First-principles data

With r2SCAN+rVV10, we obtain for KNaPuSe$_3$ (P2$_1$/m, no. 11) a crystal binding energy relative to isolated atoms of 3.83 eV atom⁻¹, a mass per unit volume of 5.35 g/cm^3 and a spin-orbit-corrected formation energy per atom of -1.535 eV atom⁻¹.
Calculations on Br$_4$I$_3$Nb$_3$Se (P3m1, no. 156) with r2SCAN+rVV10 yield a crystal binding energy relative to isolated atoms of 4.00 eV atom⁻¹, a mass per unit volume of 5.64 g/cm^3 and a spin-orbit-corrected formation energy per atom of -0.963 eV atom⁻¹.
With r2SCAN+rVV10, we obtain for K4PaU3Se8 (R-3m) a crystal binding energy relative to isolated atoms of 4.74 eV atom⁻¹, a mass per unit volume of 6.08 g/cm^3 and a spin-orbit-corrected formation energy per atom of -1.590 eV atom⁻¹.
Calculations on NaMn5S8 (P1) with r²SCAN yield a crystal binding energy relative to isolated atoms of 3.87 eV atom⁻¹ and a mass per unit volume of 3.41 g/cm^3.